| crystal | space group | system | method | result |
|---|---|---|---|---|
| tetragonal NbMo$_2$Mn$_2$C | P4$_1$2$_1$2 | double counting: fixed, bands: r2scan, kelvin: 600 | r2SCAN+DMFT at 600 K with a fixed double counting, paramagnetic | energy gap from paramagnetic DMFT 0.0 eV; long-time μ$_{loc}$ (DMFT) 1.84 μB; instantaneous local moment (DFT+DMFT) 2.73 μB |
| orthorhombic Sc$_2$TeS$_2$(011) slab | Immm | S termination above Sc | r2SCAN+rVV10 | E$_{surf}$ 0.52 J/m² |
| tetragonal Pd$_4$Ag$_2$ZnGa | P4/mmm | - | HSE | theoretical band gap 0.00 eV |
| orthorhombic BaFe$_2$(P$_2$O$_7$)F$_2$ | Pmmn | - | r2SCAN+U | antiferromagnetic ordering temperature 5.9 K; mean-field estimate of the ordering temperature 11 K; θ$_{CW}$ 1.9 K; bandwidth of spin-wave excitations 2.2 meV; maximum magnon propagation speed 0.47 km/s; velocity of the slowest spin waves 0.07 km/s |
| tetragonal Al$_4$BP$_5$ | I$\bar{4}$m2 | - | PET-MAD-S 1.6 (machine-learned potential) | lowest ω$_{opt}$(Γ) (< 0 if imaginary) 111.0 cm^-1; lattice thermal conductivity at 300 K, averaged over x, y and z 45.06 W/m·K; lattice thermal conductivity perpendicular to the c axis at 300 K 49.41 W/m·K; Tr(κ$_L$)/3 at 300 K with zero isotopic mass variance 45.29 W/m·K |
| monoclinic LiSrMnCl$_6$ | C2 | - | HSE | theoretical lowest direct bandgap 1.83 eV |
| trigonal Mg$_2$Pd$_3$Sb | P$\bar{3}$m1 | -1.2% biaxial strain in the (0001) plane | AM05+SOC | N(E) within ~0.2 eV of E$_F$ 0.356 states/eV per atom |
| monoclinic C$_8$H$_6$N$_3$NaO$_2$ | C2/c | - | HSE | theoretical energy band gap of an isolated layer 4.18 eV |
| orthorhombic Ba$_2$P$_2$O$_7$ | - | - | r2SCAN shifted to the HSE06 gap | direct-transition absorption onset at α = 1 × 10⁴ cm⁻¹ 7.75 eV; theoretical absorption edge offset above E$_g$ 0.78 eV; direct-transition absorption onset at α = 10 × 10⁴ cm⁻¹ 8.62 eV; direct absorption coefficient at 589 nm 0.00 per μm; ideal solar cell efficiency η (thickness L = 0.5 μm, direct absorption) 0.0 % |
| orthorhombic NaAlCrF$_6$ | Imma | - | r2SCAN+U | θ$_{CW}$ 27 K |
| SmSc2O4Cl | P4/mmm, #123 | - | SevenNet-l3i5 (machine-learned potential) | second-order elastic constant C$_{11}$ 199.2 GPa; second-order elastic constant C$_{12}$ 69.68 GPa; second-order elastic constant C$_{13}$ 21.73 GPa; second-order elastic constant C$_{33}$ 111.6 GPa; second-order elastic constant C$_{44}$ -39.22 GPa |
| tetragonal WNi$_{12}$Sn$_3$ | P4/mmm | - | r²SCAN | unscreened Drude plasma energy 2.28 eV; minimum unscreened plasma energy over polarizations 1.45 eV; first (lowest) plasmon energy 16.69 eV; plasmonic quality factor −ε$_1$/ε$_2$ at 633 nm 0.37; solar absorptance α$_s$ (opaque) 37 %; luminous transmittance of a 10 nm thick film 20 % |